Calculated properties

HSE06 gives Ta5TiGa2C2 [Amm2] a cell volume of 288.5 Å³ and a number of atoms in the cell of 20.
r2SCAN+rVV10 gives tetragonal HfWTe [P4/nmm, no. 129] a cell volume of 129.8 Å³, a number of formula units Z of 2 and a volume per atom of 21.64 Å³.
GGA-PBEsol predicts that CrHfCN [Cm] has a cell volume of 81.34 Å³, a number of atoms in the cell of 8 and a volume per atom of 10.17 Å³.
r²SCAN predicts that rhombohedral Zn2SSe [R3m, no. 160] has a cell volume (hexagonal axes) of 253.2 Å³, a number of formula units Z of 3 and a volume per atom of 21.10 Å³.